DFT results

When CeCo₄PdP₃ (Cmcm) is calculated with r2SCAN, the density is 7.63 g/cm³, the energy above competing phases is 101 meV/atom, the cohesive energy is 4.79 eV/atom and the states at Fermi level is 0.34 per eV per atom.

When InAuPdSb (P3m1) is calculated with PBEsol, the density is 10.70 g/cm³, the mean distance to the nearest neighbour is 2.744 Å, the lattice constant a is 4.168 Å, the lattice constant c is 5.572 Å and the mean distance from the Pd site to its 8 nearest neighbours is 2.748 Å.

When BaMgAs₂O₇ (P1̄) is calculated with r²SCAN+rVV10, the density is 4.52 g/cm³, the energy above competing phases is 72 meV/atom and the cohesive energy is 4.89 eV/atom.

We ran r2SCAN on VCrGeC (P6₃mc) (no spin) and found that its density is 6.87 g/cm³, its cohesive energy is 5.14 eV/atom and its states at Fermi level is 0.814 per eV per atom.

When CoFeO₃ (R3c) is calculated with PBE+U, the density is 5.64 g/cm³.

When LaHfTa₅Mo₃ (Cmcm) is calculated with r2SCAN, the density is 12.96 g/cm³, the energy above competing phases is 53 meV/atom, the cohesive energy is 6.78 eV/atom and the states at Fermi level is 0.90 per eV per atom.

We ran r2SCAN on Nb₅Ge₃ (P6₃/mcm) and found that its density is 8.37 g/cm³, its cohesive energy is 5.95 eV/atom and its states at Fermi level is 0.54 per eV per atom. As measured, Nb5Ge3 (W5Si3 type, I4/mcm) has a density of 8.55 g/cm³ (X-ray density).

When NaBiO3 (Pm-3m) is calculated with r2SCAN, the density is 6.58 g/cm³, the cohesive energy is 3.48 eV/atom and the states at Fermi level is 0.341 per eV per atom. Experiment gives NaBiO3 (R-3) a density of 6.5 g/cm³ (given as relative density).

When YNi₂Tl (Pmma) is calculated with r2SCAN, the density is 9.51 g/cm³, the energy above competing phases is 9 meV/atom, the cohesive energy is 4.21 eV/atom and the states at Fermi level is 0.70 per eV per atom.

When La₂CoTiO₆ (C2/m) is calculated with r²SCAN+U, the density is 6.49 g/cm³ and the energy above competing phases is 8 meV/atom.

We ran r²SCAN+rVV10 on VMoO₂F₄ (I4/m) and found that its density is 3.90 g/cm³, its energy above competing phases is 88 meV/atom, its cohesive energy is 5.27 eV/atom and its states at Fermi level is 0.16 per eV per atom.

We ran r2SCAN on BaCrRuH₆ (Cc) and found that its density is 4.64 g/cm³ and its cohesive energy is 3.17 eV/atom.

When Os₄RhIr₄ (I4/mmm) is calculated with PBE, the density is 20.98 g/cm³, the energy above competing phases is 18 meV/atom, the cohesive energy is 7.63 eV/atom and the states at Fermi level is 0.73 per eV per atom.

When Bi₂ZnPdO₆ (P2₁/c) is calculated with r2SCAN, the density is 9.13 g/cm³, the energy above competing phases is 51 meV/atom and the cohesive energy is 3.81 eV/atom.

We ran r2SCAN on MgV₃(BO₃)₂(CO₃)₂ (P1̄) and found that its density is 3.75 g/cm³, its cohesive energy is 6.20 eV/atom and its states at Fermi level is 0.10 per eV per atom.

When Bi (I4/mcm) is calculated with r²SCAN+rVV10, the density is 10.81 g/cm³, the energy above competing phases is 106 meV/atom, the cohesive energy is 2.44 eV/atom and the states at Fermi level is 0.46 per eV per atom. In experiments on Bi (R-3m), the cohesive energy is 47.8 kcal/mol (at 0 K). In experiments on Bi (trigonal, R-3m), the density is 9.79 g/cm³ (single crystal, 295 K).